First-principles data

Q: What does PBEsol give for a BiSb$_{3}$Se$_{6}$(010) slab [P2$_{1}$/m, monoclinic] (8.0 Å film)?
A: The VBM depth below vacuum is 5.24 eV.

Task: estimate the r²SCAN+rVV10 result for a KNaZn$_{2}$As$_{2}$(0001) slab [P-3m1, trigonal].
Answer: VBM depth below vacuum 2.43 eV

Task: estimate the r²SCAN+D3(BJ) result for a two-dimensional crystal of InSe$_{3}$ [P1, triclinic] (1 layer) (remark: doubtful).
Answer: VBM depth below vacuum 5.29 eV

Q: What does r²SCAN+SOC give for the (11-20) surface of MgYAlGe2 [P3m1] (6.4 Å film)?
A: The VBM depth below vacuum is 4.25 eV.

Q: What does PBEsol give for a (110)-cut slab of KNa$_{2}$P (about 8 Å thick (on the ordered crystal's own axes))?
A: The VBM depth below vacuum is 3.10 eV.

Task: estimate the HSE06 result for a BiInS$_{3}$(103) slab [Pnma, orthorhombic] (outermost layer BiS, subsurface S, 3 S, InS and BiIn, from the bulk band edges).
Answer: VBM depth below vacuum 5.82 eV

Task: estimate the HSE06 result for a hexagonal LaH$_{3}$O$_{3}$(0001) slab (3.8 Å film).
Answer: VBM depth below vacuum 6.95 eV

Task: estimate the HSE06 result for the (001) facet of Ba$_{2}$Si (dibarium silicide) [Pnma, orthorhombic] (outermost layer Ba, subsurface Si, from the bulk band edges).
Answer: VBM depth below vacuum 1.93 eV